Computed values

Q: What does DFT-r2SCAN give for Nb4C3O2 [R-3m]?
A: The volume of the unit cell (hexagonal axes) is 315.4 Å³, the number of atoms in the cell is 27 and the volume per atom is 11.68 Å³.

Q: What does DFT-r2SCAN give for NiPdAu [Cmcm]?
A: The volume of the unit cell (12 atoms) is 174.0 Å³.

Q: What does DFT-r2SCAN give for Ga$_2$Ge$_3$N$_4$ [P2$_1$]?
A: The volume of the unit cell is 740.9 Å³ and the number of atoms in the cell is 54.

Task: estimate the DFT-r2SCAN result for Ca$_2$BiSbO$_6$ [C2/m].
Answer: volume of the unit cell (Z = 2) 278.8 Å³ and volume per atom 13.94 Å³

Q: What does WC give for SrMg$_4$Sc [F-43m]?
A: The volume of the unit cell is 630.2 Å³, the number of formula units Z is 4 and the volume per atom is 26.26 Å³.

Q: What does DFT-PBE give for MgLu$_4$Ni [F-43m]?
A: The volume of the unit cell (Z = 16) is 2363 Å³.

Task: estimate the DFT-r2SCAN result for ZrTa$_2$Ge$_3$ [P-6m2].
Answer: volume of the unit cell (Z = 1) 111.5 Å³

Task: estimate the AM05 result for IrGe [Pnma].
Answer: volume of the unit cell (Z = 4) 122.4 Å³

Task: estimate the r2SCAN+D3(BJ) result for Ni$_2$TeSe$_3$ [C2/m].
Answer: volume of the unit cell 454.8 Å³, number of formula units Z 4 and volume per atom 18.95 Å³

Task: estimate the DFT-r2SCAN result for In$_6$B [P-1].
Answer: volume of the unit cell (56 atoms) 1363 Å³

Q: What does HSE06+D3(BJ) give for As$_4$Te$_3$SeCl$_4$ [P1]?
A: The volume of the unit cell (12 atoms) is 302.6 Å³.

Task: estimate the DFT-r2SCAN result for Li3NbS4 [P-43m].
Answer: volume of the unit cell 223.4 Å³, number of formula units Z 1 and volume per atom 27.93 Å³

Q: What does DFT-r2SCAN give for ordered Ta$_{0.8}$Nb$_{0.2}$ [P-1]?
A: The volume of the unit cell (5 atoms) is 90.33 Å³.

Task: estimate the MACE-MPA-0 (machine-learned potential) result for HfWMo2N4 [P3m1].
Answer: volume of the unit cell (8 atoms) 84.44 Å³ and volume per atom 10.56 Å³

Task: estimate the DFT-r2SCAN result for Au5Ag [R32].
Answer: volume of the unit cell (hexagonal axes, 18 atoms) 315.3 Å³

Task: estimate the DFT-r2SCAN result for Sr2SiPtO6 [I4/m].
Answer: volume of the unit cell 223.5 Å³ and number of atoms in the cell 20

Task: estimate the DFT-r2SCAN result for La$_2$Ir$_3$Sb$_4$ [Pnma].
Answer: volume of the unit cell 835.9 Å³, number of formula units Z 4 and volume per atom 23.22 Å³

Task: estimate the SevenNet-l3i5 (machine-learned potential) result for MgHgZn$_2$S$_4$ [Cm].
Answer: volume of the unit cell 360.7 Å³, number of formula units Z 2 and volume per atom 22.54 Å³

Task: estimate the r2SCAN+rVV10 result for In$_3$PS$_3$ [Cm].
Answer: volume of the unit cell 367.8 Å³ and number of formula units Z 2

Q: What does DFT-PBEsol give for V6FeAu [Pm-3]?
A: The volume of the unit cell is 104.0 Å³ and the number of formula units Z is 1.

Q: What does PET-MAD-S 1.6 (machine-learned potential) give for ordered Sn$_{0.125}$Si$_{0.875}$ [Cmm2]?
A: The volume of the unit cell is 368.3 Å³ and the number of atoms in the cell is 16.

Q: What does r2SCAN+rVV10 give for K$_3$TeCl [Pnma]?
A: The volume of the unit cell (20 atoms) is 762.6 Å³.

Q: What does DFT-r2SCAN give for ordered GaSbSe$_{1.5}$Te$_{1.5}$ [Imm2]?
A: The volume of the unit cell (20 atoms) is 532.4 Å³.

Task: estimate the DFT-PBEsol result for TiWC$_2$ [P4/mmm].
Answer: volume of the unit cell 40.01 Å³, number of formula units Z 1 and volume per atom 10.00 Å³